Calculated properties

Calculations on PdTe (No. 166) with r2SCAN+rVV10 yield an interband contribution to ε2 at 0.5 eV of 53, an interband contribution to ε2 at 0.75 eV of 37, an interband contribution to ε2 at 1 eV of 34, an interband contribution to ε2 at 1.25 eV of 33, an interband contribution to ε2 at 1.5 eV of 28 and an interband contribution to ε2 at 2 eV of 10.
Calculations on LaZrTi (P4/nmm) with DFT (r2SCAN) yield an interband contribution to ε2 at 3 eV of 12 and an interband contribution to ε2 at 5 eV of 5.5.
With DFT (r2SCAN), we obtain for TiV5Pd2 (No. 115) an interband contribution to ε2 at 3 eV of 15 and an interband contribution to ε2 at 5 eV of 9.1.
Calculations on Ta3Nb4Mo4 (No. 12) with DFT (r2SCAN) yield an interband contribution to ε2 at 0.5 eV of 95, an interband contribution to ε2 at 0.75 eV of 46, an interband contribution to ε2 at 1 eV of 34, an interband contribution to ε2 at 1.25 eV of 27, an interband contribution to ε2 at 1.5 eV of 26 and an interband contribution to ε2 at 2 eV of 26.
Calculations on Sc2ZnSn (No. 123) with DFT (r2SCAN) yield an interband contribution to ε2 at 0.5 eV of 30, an interband contribution to ε2 at 0.75 eV of 20, an interband contribution to ε2 at 1 eV of 25, an interband contribution to ε2 at 1.25 eV of 22, an interband contribution to ε2 at 1.5 eV of 17 and an interband contribution to ε2 at 2 eV of 13.
With DFT (r2SCAN), we obtain for TaNb2Rh (Ama2) an interband contribution to ε2 at 3 eV of 20 and an interband contribution to ε2 at 5 eV of 12.
With DFT (r2SCAN), we obtain for La2Zn5Ge3 (No. 72) an interband contribution to ε2 at 0.5 eV of 63, an interband contribution to ε2 at 0.75 eV of 48, an interband contribution to ε2 at 1 eV of 40, an interband contribution to ε2 at 1.25 eV of 30, an interband contribution to ε2 at 1.5 eV of 27 and an interband contribution to ε2 at 2 eV of 24.
With DFT (r2SCAN), we obtain for SrAlSi2 (P-3m1) an interband contribution to ε2 at 0.5 eV of 2.7, an interband contribution to ε2 at 0.75 eV of 3.2, an interband contribution to ε2 at 1 eV of 6.0, an interband contribution to ε2 at 1.25 eV of 7.8, an interband contribution to ε2 at 1.5 eV of 7.8 and an interband contribution to ε2 at 2 eV of 10.
With DFT (r2SCAN), we obtain for BaC6 (No. 194) an interband contribution to ε2 at 0.5 eV of 28, an interband contribution to ε2 at 0.75 eV of 8.5, an interband contribution to ε2 at 1 eV of 4.1, an interband contribution to ε2 at 1.25 eV of 2.2, an interband contribution to ε2 at 1.5 eV of 1.2 and an interband contribution to ε2 at 2 eV of 1.6.
Calculations on Ag5PSe6 (No. 12) with DFT (r2SCAN) yield an interband contribution to ε2 at 3 eV of 9.0 and an interband contribution to ε2 at 5 eV of 7.4.
Calculations on RbLi4Ag3F12 (Im-3) with DFT (r2SCAN) yield an interband contribution to ε2 at 0.5 eV of 0.00, an interband contribution to ε2 at 0.75 eV of 0.00, an interband contribution to ε2 at 1 eV of 0.00, an interband contribution to ε2 at 1.25 eV of 0.11, an interband contribution to ε2 at 1.5 eV of 0.03 and an interband contribution to ε2 at 2 eV of 0.38.
With r2SCAN+rVV10, we obtain for CuInTe2 (No. 31) an interband contribution to ε2 at 0.5 eV of 2.5, an interband contribution to ε2 at 0.75 eV of 3.3, an interband contribution to ε2 at 1 eV of 5.3, an interband contribution to ε2 at 1.25 eV of 9.1, an interband contribution to ε2 at 1.5 eV of 13 and an interband contribution to ε2 at 2 eV of 7.9.
Calculations on VW3Mo4 (Pmmm) with DFT (r2SCAN) yield an interband contribution to ε2 at 0.5 eV of 23, an interband contribution to ε2 at 0.75 eV of 22, an interband contribution to ε2 at 1 eV of 31, an interband contribution to ε2 at 1.25 eV of 33, an interband contribution to ε2 at 1.5 eV of 31 and an interband contribution to ε2 at 2 eV of 25.
With DFT (r2SCAN), we obtain for Pd3Sn (No. 59) an interband contribution to ε2 at 0.5 eV of 42, an interband contribution to ε2 at 0.75 eV of 23, an interband contribution to ε2 at 1 eV of 25, an interband contribution to ε2 at 1.25 eV of 20, an interband contribution to ε2 at 1.5 eV of 16 and an interband contribution to ε2 at 2 eV of 14.
Calculations on Be4B (No. 129) with DFT (r2SCAN) yield an interband contribution to ε2 at 0.5 eV of 2.9, an interband contribution to ε2 at 0.75 eV of 4.2, an interband contribution to ε2 at 1 eV of 5.1, an interband contribution to ε2 at 1.25 eV of 5.5, an interband contribution to ε2 at 1.5 eV of 6.9 and an interband contribution to ε2 at 2 eV of 6.9.
With DFT (r2SCAN), we obtain for Zr2Rh4Zn3 (No. 12) an interband contribution to ε2 at 3 eV of 16 and an interband contribution to ε2 at 5 eV of 11.
Calculations on BaAgAlSn2 (No. 119) with DFT (r2SCAN) yield an interband contribution to ε2 at 0.5 eV of 50, an interband contribution to ε2 at 0.75 eV of 27, an interband contribution to ε2 at 1 eV of 19, an interband contribution to ε2 at 1.25 eV of 23, an interband contribution to ε2 at 1.5 eV of 24 and an interband contribution to ε2 at 2 eV of 24.
Calculations on Ca2MgAu2Ga3 (No. 8) with DFT (r2SCAN) yield an interband contribution to ε2 at 0.5 eV of 61, an interband contribution to ε2 at 0.75 eV of 45, an interband contribution to ε2 at 1 eV of 31, an interband contribution to ε2 at 1.25 eV of 22, an interband contribution to ε2 at 1.5 eV of 21 and an interband contribution to ε2 at 2 eV of 20.
With DFT (r2SCAN), we obtain for ScAg6Si2 (No. 123) an interband contribution to ε2 at 3 eV of 9.6 and an interband contribution to ε2 at 5 eV of 6.0.
Calculations on Mg5Ga6 (No. 65) with DFT (r2SCAN) yield an interband contribution to ε2 at 0.5 eV of 55, an interband contribution to ε2 at 0.75 eV of 31, an interband contribution to ε2 at 1 eV of 20, an interband contribution to ε2 at 1.25 eV of 13, an interband contribution to ε2 at 1.5 eV of 12 and an interband contribution to ε2 at 2 eV of 31.
Calculations on SrCaPd2Ga4 (No. 38) with DFT (r2SCAN) yield an interband contribution to ε2 at 3 eV of 9.5 and an interband contribution to ε2 at 5 eV of 4.1.
Calculations on V6Zn2C (P-62m) with DFT (r2SCAN) yield an interband contribution to ε2 at 3 eV of 21 and an interband contribution to ε2 at 5 eV of 7.9.
Calculations on CaMgAg6 (No. 25) with DFT (r2SCAN) yield an interband contribution to ε2 at 0.5 eV of 113, an interband contribution to ε2 at 0.75 eV of 72, an interband contribution to ε2 at 1 eV of 45, an interband contribution to ε2 at 1.25 eV of 22, an interband contribution to ε2 at 1.5 eV of 12 and an interband contribution to ε2 at 2 eV of 5.6.
Calculations on La6Ir2AsSe3 (C2/m) with r2SCAN+rVV10 yield an interband contribution to ε2 at 3 eV of 12 and an interband contribution to ε2 at 5 eV of 8.9.